DFT results

MgZnC (No. 123), (2+2) SL; DFT-HSE06; density 4.574 g/cm³; mean distance to the nearest neighbour 2.283 Å; lattice constant a 3.744 Å; lattice constant c 10.54 Å; mean distance from Mg to its 4 nearest neighbours 2.296 Å; mean distance from Zn to its 4 nearest neighbours 2.281 Å
ordered GaSb0.125As0.875 (No. 216), substitutional silicon impurity at the gallium site, 16e site at (0.13, 0.13, 0.13), most favorable growth conditions for the defect; r²SCAN with HSE06 band edges; formation energy with Fermi level in mid gap 0.36 eV
ordered Mg0.25Hg0.75S (No. 215); r²SCAN and r²SCAN+rVV10 (remark: signs depend on the cell's orientation); ions' part of the Pockels coefficient (r41) -7.47 pm/V
V3Mo2B6 (Cmmm); DFT-r2SCAN; density 6.77 g/cm³; energy above competing phases 3 meV/atom; cohesive energy 6.42 eV/atom; states at Fermi level 0.38 per eV per atom